Compound	Space group	Functional	S_vib(50 K) [J/(mol K)]	S_vib(100 K) [J/(mol K)]	S_vib(200 K) [J/(mol K)]	S_vib(298 K) [J/(mol K)]	S_vib(600 K) [J/(mol K)]	S_vib(1000 K) [J/(mol K)]	observed
Magnéli phase V4O7	-	r2SCAN+U	4	26	99	170	333	466	standard entropy = 218 J/(mol K) (298 K)
layered Li2MnO3	C2/m	r2SCAN+U	1.2	9.6	43.2	79.8	166.8	238.8	-
LaCrGe3	P63/mmc, no. 194	r2SCAN meta-GGA	17.5	60.0	129.0	175.0	260.0	323.0	-
full-Heusler Sr2AuBi	-	r2SCAN+rVV10	55.6	110.8	175.6	214.8	284.0	334.8	-
RbNd2CuS4	Cmcm, no. 63	r2SCAN meta-GGA	36.0	104.0	211.2	283.2	418.4	519.2	-
potarite (PdHg)	P4/mmm	r2SCAN meta-GGA	16.6	41.2	72.8	92.0	126.6	152.0	-
BiFeO3	C2/c, no. 15	r2SCAN+U	12.5	36.0	81.5	119.0	197.5	259.0	-
K2Co(H2P2O7)2·2H2O	P-1, no. 2	r2SCAN+U	50	149	332	480	837	1159	-
AlB2-type MnB2	-	r2SCAN meta-GGA	0.9	6.6	22.8	39.3	79.5	114.6	standard entropy = 34.5 J/(mol K) (hexagonal, 298.15 K)
V2Te9	C2/c	r2SCAN+rVV10	99	219	382	485	673	813	-
monazite-type CaSO4	-	r2SCAN meta-GGA	6.6	27.6	71.4	106.8	186.6	255.6	CaSO4 (β): standard entropy = 25.9 cal/(mol K) (single crystal, 298 K)
CsBiF6	R-3, no. 148	r2SCAN meta-GGA	56.0	119.2	212.0	277.6	406.4	505.6	-
BaMg2P2	P-3m1, no. 164	r2SCAN+rVV10	12.0	41.5	100.5	143.5	226.5	289.0	-
MnPF	P-1, no. 2	r2SCAN meta-GGA	6.3	22.5	55.5	80.4	129.6	167.1	-
SrMg2As2	P-3m1, no. 164	r2SCAN+rVV10	13.5	50.5	115.0	160.0	244.0	307.0	-
Bi2O(PO4)	C2/c, no. 15	r2SCAN meta-GGA	30.4	75.2	146.4	200.8	316.0	411.2	-
C5H5BF4KNO	Pbcm, no. 57	r2SCAN+rVV10	41	101	198	277	468	646	-
Cr4SnSe8	R-3m	r2SCAN meta-GGA	61	176	358	477	698	862	-
Ba4IrO6	R-3c, no. 167	r2SCAN meta-GGA	36	104	223	314	491	628	-
Ga4BiAs3	Amm2, no. 38	r2SCAN+rVV10	39.2	104.8	211.2	284.0	419.2	520.0	-
perovskite NaNiF3	-	r2SCAN+U	6.5	29.5	80.0	120.5	201.0	263.0	-
BaMgB2O5	P21/c, no. 14	r2SCAN meta-GGA	12.6	42.3	102.6	153.0	270.0	372.6	-
Sc4In2O9	P-3c1, no. 165	r2SCAN meta-GGA	10	51	165	268	495	678	-
RbSb(SO4)F2	Pna21, no. 33	r2SCAN meta-GGA	40.5	95.4	179.1	240.3	370.8	477.9	-
Pb2VO2F5	P-1, no. 2	r2SCAN meta-GGA	41	104	212	292	450	573	-
CoSi(BO3)2	R-3, no. 148	r2SCAN+U	2	14	58	105	227	339	-
Ag3SbSe4	Pmn21, no. 31	r2SCAN+rVV10	89.6	180.0	299.2	375.2	512.0	613.6	-
CuAu-ordered CuInTe2	-	r2SCAN+rVV10	31.2	74.4	134.4	172.4	240.8	291.6	CuInTe2 (I-42d): standard entropy = 180.8 J/(mol K) (298 K, integrated from measured Cp, low-temperature calorimetry)
VFeP	Pnma	r2SCAN meta-GGA	1.5	11.1	37.8	60.6	108.0	145.2	-
RbSr(CO3)F	P-6m2, no. 187	r2SCAN meta-GGA	22.4	68.6	139.3	187.6	287.0	368.9	-
Ca3CoRhO6	P-1, no. 2	r2SCAN+U	11	53	151	233	404	539	-
PtSe	P42/mmc	r2SCAN meta-GGA	9.2	25.0	51.2	69.2	102.8	128.0	-